Formula	Symmetry	Functional	Mean atomic volume [A^3/atom]
CdInSbTe	R3m	SCAN0	34.2
Ga4SbSi3P3N12	P-43n, No. 218	DFT-r2SCAN	12.6